DFT results

Na14Fe2O9 (space group P-1) was studied in r²SCAN+U, where its depth of the other spin channel's band edge below the valence band maximum equals 1.39 eV and its width of the fully spin-polarized energy window above the CBM equals 0.17 eV.
ZnVAs2S6 (space group C2) was studied in r²SCAN+rVV10, where its highest magnetic moment on any atom equals 2.26 μ_B, its magnetization equals 0.00 T and its ferromagnetic stabilization energy relative to the lowest competing magnetic order equals -26 meV per magnetic atom.
VSbO4 (space group I41md) was studied in r2SCAN, where its density equals 5.96 g/cc and its cohesive energy of the solid equals 5.17 eV/atom. When VSbO4 (P42/mnm) is measured, the density is 5980 kg/m³.
Within r2SCAN, InAlPSb (space group Pmc21) is found to have a calculated bandgap energy of 0.95 eV.
Within r²SCAN+rVV10, Ba2Ir2GeSi (space group P4mm) is found to have a calculated bandgap energy of 0.00 eV.
Cs2TiI6 (space group Fm-3m) was studied in r²SCAN+rVV10 shifted to the HSE06 gap, where its direct optical absorption coefficient α at λ = 589 nm equals 4.6 per μm and its ideal solar cell efficiency η (thickness L = 0.5 μm, direct absorption) equals 22.2 %.
ZrRhSi (space group P-62m) was studied in r2SCAN, where its Zr 4d projected DOS at the Fermi level (states/eV per Zr atom) equals 0.85, its Rh 4d projected DOS at the Fermi level (states/eV per Rh atom) equals 0.69 and its Si 3p projected DOS at the Fermi level (states/eV per Si atom) equals 0.22.
MnF2 (space group Pbca) (ion: F, by: vacancy, directions: 1) was studied in r²SCAN+U (on a learned potential's structures, which DFT didn't relax again where its forces were small, with any size correction from that potential's own relaxations), where its Em(V_F) along the lowest-barrier path equals 0.14 eV.